Computed values

## CuAsTe [Pnma]
r2SCAN+rVV10 results
elongation of the equilibrium shape: 1.02
flatness of the equilibrium shape: 1.028
mean surface energy of the equilibrium shape: 0.53 J/m²
formation energy of a 5 nm particle: 0.055 eV per atom
sphericity of the equilibrium shape: 0.94

## MoPt$_2$ [#191]
PBEsol results
density of states within about 0.2 eV of the Fermi level: 0.721 states/eV per atom
mean Fermi velocity: 5.281 10⁵ m/s

## Li3MnV2Se6 [C2/m]
r2SCAN results
site moments (Mn): 4.01 μB
site moments (V): 1.88 μB

## MnCoNi$_2$ [#123]
r2SCAN with spin–orbit coupling results
orbital moments (spins along c, Co): 0.067 μB
orbital moments (spins along c, Ni): 0.035 μB
orbital moments (spins along a, Co): 0.065 μB
orbital moments (spins along a, Ni): 0.037 μB

## CaP4O11 [Cmce], Mg on Ca's site, in the growth that favours it most
r2SCAN with HSE06 band edges results
formation energy with Fermi level in mid gap: 0.29 eV

## Li4AgAl [Immm]
r2SCAN results
absorption of a small sphere in water (400 to 700 nm): 40 μm²/μm³
absorption of a small sphere in water (700 to 1350 nm): 3.5 μm²/μm³

## BaCaSi4 [Pbam]
r2SCAN results
field gradient Vzz (Ba): -1.00 ×10²¹ V/m²
field gradient's asymmetry (Ba): 0.14
quadrupole coupling size (Ba): 5.70 MHz
highest NQR line (Ba): 2.86 MHz
field gradient Vzz (Ca): -1.00 ×10²¹ V/m²
field gradient's asymmetry (Ca): 0.22

## WNi$_3$P$_{12}$ [#148]
r2SCAN results
energy of formation: -0.25 eV/atom

## Ba$_2$PdGe$_3$ [#69]
r2SCAN results
reflectance (450 nm): 40 %
reflectance (550 nm): 36 %
reflectance (633 nm): 35 %
reflectance (650 nm): 35 %

## Y$_8$IrIn$_2$ [#12]
r2SCAN results
states at Fermi level with spin-orbit coupling: 0.76 per eV per atom

## La$_2$BiSb [#166]
r2SCAN+rVV10 results
colour CIELAB (L*): 67
colour CIELAB (a*): -1
colour CIELAB (b*): -2
colour CIELAB (C*): 2

## NaP [#19], $\mathrm{Ge_{P}}$, site 4a at 0.15 0.18 0.12
HSE06 results
transition level above valence band (+1/0): 0.18 eV
transition level below conduction band (+1/0): 1.37 eV
transition level above valence band (0/-1): 0.61 eV
transition level below conduction band (0/-1): 0.94 eV

## ordered CdSiAs$_{1.5}$P$_{0.5}$ [#5]
r2SCAN results
static permittivity: 13.4

## zinc-blende ZnSe [F-43m], +2% biaxial strain in the (110) plane
PBEsol results
calculated band gap: 1.00 eV
expt.: unstrained ZnSe (F-43m): band gap = 2.8 eV (0 K)

## NiZnSb$_2$ [#164]
r2SCAN results
energy of formation: -0.13 eV/atom

## BiSbTe3 [P2/m]
r2SCAN+rVV10 results
bulk over shear modulus: 1.58
longitudinal sound speed: 2.80 km/s
transverse sound speed: 1.64 km/s
mean sound speed: 1.82 km/s
Debye temperature: 167 K
minimum lattice thermal conductivity: 0.32 W/(m K)

## GdYScSbO7 [Imma], at 300 K
r2SCAN results
lattice thermal conductivity within one 100 nm grain (a): 1.9 W/(m K)
lattice thermal conductivity within one 100 nm grain (b): 2.0 W/(m K)
lattice thermal conductivity within one 100 nm grain (c): 1.7 W/(m K)

## GdSnAl$_3$ [#107]
r2SCAN results
net moment: 1.48 μB/atom

## AgCuHgGeSe$_4$ [#82], p-type transport
r2SCAN with spin–orbit coupling results
remark: The undoped crystal's own electrons and holes change the coefficient by 10 μV/K or more up to 10¹⁹ per cm³ at 300 K, up to 10²⁰ at 600 K and up to 10²⁰ at 900 K, and the second set's often at heavier doping and lower temperature too. Those values, of which some even have their sign reversed, hang on the gap, and on giving electrons and holes the same relaxation time. r2SCAN can close a real gap
Seebeck coefficient at 900 K (doping 1e+18 per cm³): -69 μV/K
Seebeck coefficient at 900 K (doping 1e+19 per cm³): -44 μV/K
Seebeck coefficient at 900 K (doping 1e+20 per cm³): 165 μV/K
Seebeck coefficient at 900 K (doping 1e+21 per cm³): 154 μV/K

## Zn$_2$MnO$_4$ [#95]
r2SCAN+U results
gap slope with pressure: 15.7 meV/GPa
calculated gap slope with log volume: -2.89 eV
calculated least direct gap slope with log volume: -3.01 eV
log moment slope with log volume: 0.49
hydrostatic bulk modulus: 184 GPa

## TiWFe$_4$ [#216]
r2SCAN results
plasma frequency: 3.67 eV
rms Fermi velocity: 2.41 ×10⁵ m/s
resistivity times mean free path: 9.76 ×10⁻¹⁶ Ω m²
spin polarisation of current: -12 %

## cubic CdSe (110)/tetragonal Ba$_2$OTe (001), coincidence cell 2
r2SCAN+rVV10 with HSE06 band edges results
valence offset (film less substrate): -0.0292 eV
conduction offset (film less substrate): -1.05 eV

## ordered Mg$_{0.75}$Zn$_{0.25}$O [#47], -1% uniaxial strain along [010]
LDA results
calculated smallest direct gap: 3.796 eV

## Sr$_2$Li$_2$HfSe$_5$ [#12], -1.5% biaxial strain in the (001) plane
HSE06 results
calculated band gap: 1.46 eV

## LaAg$_3$Zn$_5$ [#123], no spin
r2SCAN results
energy of formation: -0.15 eV/atom

## Mg$_2$TiSnO$_6$ [#146], conduction-band electrons
HSE06 with spin–orbit coupling results
Seebeck coefficient at 300 K (doping 1e+18 per cm³): -640 μV/K
Seebeck coefficient at 300 K (doping 1e+19 per cm³): -443 μV/K
Seebeck coefficient at 300 K (doping 1e+20 per cm³): -250 μV/K
Seebeck coefficient at 300 K (doping 1e+21 per cm³): -93 μV/K

## Sn$_2$ZnSSe$_2$ [#36]
PBEsol results
volume: 25.3 Å³/atom

## Rb$_4$ThMo$_4$O$_{16}$ [#15], $\mathrm{F_{O}}$, site 8f at 0.18 0.29 0.08
r2SCAN with HSE06 band edges results
unpaired electrons (charge +1): 0.00
unpaired electrons (charge 0): 1

## ordered RuSe$_{0.5}$S$_{1.5}$ [#4]
r2SCAN results
bulk modulus: 172 GPa

## Ti$_6$GeBi$_2$ [#189]
r2SCAN results
mean Bader basin volume (Ti): 13.4 Å³
mean Bader basin volume (Ge): 24.3 Å³
mean Bader basin volume (Bi): 32.2 Å³

## CuInSiTe4 [I-4]
r2SCAN+rVV10 results
net moment: 0.00 μB/atom

## SrGa2Te2Se2 [Cccm], at 300 K
r2SCAN+rVV10 results
cubic forces at classical thermal displacements percent of harmonic: 19
four phonon percent of heat carrying phonons scattering: 9
tunnelling percent of conductivity: 7